## triclinic CaH4P2O8 (P-1), free holes
r2SCAN + spin-orbit coupling results
remark: The holes are so heavy that they may hop rather than move in bands, which the calculation assumes
highest power factor normalised by the relaxation time at room temperature: 8.2 ×10¹⁰ W/(m K² s)
highest power factor normalised by the relaxation time at 600 K: 8.7 ×10¹⁰ W/(m K² s)
highest power factor normalised by the relaxation time at 900 K: 8.1 ×10¹⁰ W/(m K² s)

## Ba3SrY2Sb2O12 (R3), holes
r2SCAN + spin-orbit coupling results
highest power factor normalised by the relaxation time at room temperature: 27 ×10¹⁰ W/(m K² s)
highest power factor normalised by the relaxation time at 600 K: 35 ×10¹⁰ W/(m K² s)
highest power factor normalised by the relaxation time at 900 K: 39 ×10¹⁰ W/(m K² s)

## tetragonal BiSrS2F (P4/nmm), free holes
r2SCAN + spin-orbit coupling results
remark: The undoped crystal's own electrons and holes change the coefficient by 10 μV/K or more up to 10¹⁸ per cm³ at 600 K and up to 10¹⁹ at 900 K, and the second set's often at heavier doping and lower temperature too. Those values, of which some even have their sign reversed, hang on the gap, and on giving electrons and holes the same relaxation time. r2SCAN usually makes a gap too narrow. HSE06 gives these bands a gap of 0.70 eV
highest power factor normalised by the relaxation time at room temperature: 13 ×10¹⁰ W/(m K² s)
highest power factor normalised by the relaxation time at 600 K: 21 ×10¹⁰ W/(m K² s)
highest power factor normalised by the relaxation time at 900 K: 31 ×10¹⁰ W/(m K² s)

## monoclinic Sb2S3 (P21/m), n-type conduction
r2SCAN + spin-orbit coupling results
remark: The undoped crystal's own electrons and holes change the coefficient by 10 μV/K or more up to 10¹⁸ per cm³ at 900 K, and the second set's often at heavier doping and lower temperature too. Those values hang on the gap, and on giving electrons and holes the same relaxation time. r2SCAN usually makes a gap too narrow
highest power factor normalised by the relaxation time at room temperature: 13 ×10¹⁰ W/(m K² s)
highest power factor normalised by the relaxation time at 600 K: 31 ×10¹⁰ W/(m K² s)
highest power factor normalised by the relaxation time at 900 K: 49 ×10¹⁰ W/(m K² s)

## monoclinic Sc4Te5S (C2/m), n-type conduction
r2SCAN + spin-orbit coupling results
remark: The undoped crystal's own electrons and holes change the coefficient by 10 μV/K or more up to 10²⁰ per cm³ at 300 K, up to 10²¹ at 600 K and up to 10²¹ at 900 K, and the second set's often at heavier doping and lower temperature too. Those values, of which some even have their sign reversed, hang on the overlap, and on giving electrons and holes the same relaxation time. r2SCAN can close a real gap
highest power factor normalised by the relaxation time at 600 K: 5.9 ×10¹⁰ W/(m K² s)
highest power factor normalised by the relaxation time at 900 K: 8.6 ×10¹⁰ W/(m K² s)

## monoclinic Ba3In2P4O16 (P21/c), free holes
r2SCAN + spin-orbit coupling results
remark: The holes are so heavy that they may hop rather than move in bands, which the calculation assumes
highest power factor normalised by the relaxation time at room temperature: 4.4 ×10¹⁰ W/(m K² s)
highest power factor normalised by the relaxation time at 600 K: 4.6 ×10¹⁰ W/(m K² s)
highest power factor normalised by the relaxation time at 900 K: 4.7 ×10¹⁰ W/(m K² s)

## monoclinic CdCu2GeTe2S2 (C2), n-type conduction
r2SCAN + spin-orbit coupling results
remark: The undoped crystal's own electrons and holes change the coefficient by 10 μV/K or more up to 10¹⁸ per cm³ at 600 K and up to 10¹⁹ at 900 K, and the second set's often at heavier doping and lower temperature too. Those values hang on the gap, and on giving electrons and holes the same relaxation time. r2SCAN usually makes a gap too narrow. HSE06 gives these bands a gap of 0.97 eV
maximum power factor divided by relaxation time at room temperature with a Seebeck coefficient magnitude of at least 100 μV/K: 1.1 ×10¹⁰ W/(m K² s)
maximum power factor divided by relaxation time at 600 K with a Seebeck coefficient magnitude of at least 100 μV/K: 13 ×10¹⁰ W/(m K² s)

## orthorhombic Cd2SiO4 (Fddd), n-type conduction
r2SCAN + spin-orbit coupling results
highest power factor normalised by the relaxation time at room temperature: 2.3 ×10¹⁰ W/(m K² s)
highest power factor normalised by the relaxation time at 600 K: 6.5 ×10¹⁰ W/(m K² s)
highest power factor normalised by the relaxation time at 900 K: 12 ×10¹⁰ W/(m K² s)

## alpha-RuP4 (P21/c), electrons
HSE06 + spin-orbit coupling results
highest power factor normalised by the relaxation time at room temperature: 30 ×10¹⁰ W/(m K² s)
highest power factor normalised by the relaxation time at 600 K: 63 ×10¹⁰ W/(m K² s)
highest power factor normalised by the relaxation time at 900 K: 84 ×10¹⁰ W/(m K² s)

## tetragonal Al2AuCuTe4 (I-4), free holes
r2SCAN + spin-orbit coupling results
highest power factor normalised by the relaxation time at room temperature: 6.1 ×10¹⁰ W/(m K² s)
highest power factor normalised by the relaxation time at 600 K: 22 ×10¹⁰ W/(m K² s)
highest power factor normalised by the relaxation time at 900 K: 42 ×10¹⁰ W/(m K² s)

## SiTe (Cmc21), electrons
HSE06 + spin-orbit coupling results
highest power factor normalised by the relaxation time at room temperature: 6.7 ×10¹⁰ W/(m K² s)
highest power factor normalised by the relaxation time at 600 K: 19 ×10¹⁰ W/(m K² s)
highest power factor normalised by the relaxation time at 900 K: 40 ×10¹⁰ W/(m K² s)

## orthorhombic MgSr2Sb2 (Cmc21), free holes
r2SCAN + spin-orbit coupling results
remark: The undoped crystal's own electrons and holes change the coefficient by 10 μV/K or more up to 10¹⁸ per cm³ at 900 K, and the second set's often at heavier doping and lower temperature too. Those values hang on the gap, and on giving electrons and holes the same relaxation time. r2SCAN usually makes a gap too narrow. HSE06 gives these bands a gap of 1.17 eV
highest power factor normalised by the relaxation time at room temperature: 5.2 ×10¹⁰ W/(m K² s)
highest power factor normalised by the relaxation time at 600 K: 14 ×10¹⁰ W/(m K² s)
highest power factor normalised by the relaxation time at 900 K: 22 ×10¹⁰ W/(m K² s)